DFT results

Sr8Sb4OF2 [I4/mmm, No. 139] by r2SCAN+rVV10 -> unit cell volume (30 atoms) 861.0 Å³
TiAlO3 [Pnma, No. 62] by GGA-PBEsol -> unit cell volume (Z = 4) 179.3 Å³
AuBF4 [Cmcm] by r²SCAN -> unit cell volume 364.8 Å³, number of atoms in the cell 24
Re2Al [I4/mmm, No. 139] by BLYP -> unit cell volume (6 atoms) 90.20 Å³, volume per atom 15.03 Å³
Ga2InB3N6 [P3m1, No. 156] by GGA-PBE -> unit cell volume 112.9 Å³, number of formula units Z 1, volume per atom 9.410 Å³
monoclinic BaBiO3 [C2/m] by r²SCAN -> unit cell volume 331.4 Å³, number of formula units Z 4
C2HgN2Te2 [C2/m, No. 12] by r2SCAN+D4 -> unit cell volume 354.6 Å³, number of atoms in the cell 14
CaRh4Ge2 [P42/mnm] by r²SCAN -> unit cell volume (14 atoms) 227.5 Å³, volume per atom 16.25 Å³
CaCNAs [R3m, No. 160] by GGA-PBEsol -> unit cell volume (hexagonal axes, Z = 3) 246.5 Å³
hexagonal Laves phase LaOs2 by optB88-vdW -> unit cell volume (Z = 4) 233.0 Å³, volume per atom 19.42 Å³
Sc3SiC [Pm-3m, No. 221] by HSE -> unit cell volume 85.77 Å³, number of atoms in the cell 5
Ag5Cu3 [Amm2, No. 38] by EAM (force field) -> unit cell volume (16 atoms) 247.4 Å³, volume per atom 15.46 Å³
MgMn2Fe4Sn6 [Cmmm] by r²SCAN -> unit cell volume 460.2 Å³, number of atoms in the cell 26
ZrO2 [Pnma] by r²SCAN -> unit cell volume (12 atoms) 254.7 Å³
Co3Ni [I4/mmm, No. 139] by r²SCAN -> unit cell volume (8 atoms) 85.52 Å³
CdAl4As4Se [R3m] by r²SCAN -> unit cell volume (hexagonal axes) 715.4 Å³, number of atoms in the cell 30
Mn2SbPb [P-6m2, No. 187] by GGA-PBE -> unit cell volume (4 atoms) 85.19 Å³, volume per atom 21.30 Å³
In4As3Sb [R3m] by r²SCAN -> unit cell volume (hexagonal axes) 723.4 Å³, number of formula units Z 3
Ag10P2S8ICl3 [Cm, No. 8] by GGA-PBE -> unit cell volume 1093 Å³, number of formula units Z 2, volume per atom 22.77 Å³
La6CoTe2 [P-62m, No. 189] by r2SCAN+rVV10 -> unit cell volume 268.0 Å³, number of atoms in the cell 9
YLu2F3Br6 [C2/m, No. 12] by HSE06+D3(BJ) -> unit cell volume (24 atoms) 647.4 Å³
zinc-blende SiGe [F-43m] by GGA-PBE -> unit cell volume (8 atoms) 176.3 Å³
FeCoIn [P6_3/mmc, No. 194] by MACE-MPA-0 (machine-learned potential) -> unit cell volume (6 atoms) 87.14 Å³
InAl3O6 [R3, No. 146] by LDA -> unit cell volume (hexagonal axes) 277.7 Å³, number of atoms in the cell 30
HoMn2FeB2 [P6/mmm, No. 191] by r²SCAN -> unit cell volume 214.7 Å³, number of atoms in the cell 18, volume per atom 11.93 Å³
Cs2AgCdCl5 [Cmc2_1, No. 36] by r2SCAN+rVV10 -> unit cell volume 1109 Å³, number of formula units Z 4, volume per atom 30.80 Å³
CaCuSbAs [P4/nmm, No. 129] by GGA-PBEsol -> unit cell volume 169.5 Å³, number of atoms in the cell 8
TlCuHgSe2 [P2/c, No. 13] by r2SCAN+rVV10 -> unit cell volume (10 atoms) 262.7 Å³, volume per atom 26.27 Å³
Sc3GaN4 [Pmmn, No. 59] by PET-OMAD-S (machine-learned potential) -> unit cell volume (16 atoms) 171.4 Å³
BiGaO2S [P4mm, No. 99] by LDA -> unit cell volume (Z = 1) 77.97 Å³
LaPtP [P6_3/mmc, No. 194] by SevenNet-0 (machine-learned potential) -> unit cell volume (6 atoms) 128.2 Å³
MgVAsO6 [Cm, No. 8] by optB88-vdW -> unit cell volume (Z = 2) 205.6 Å³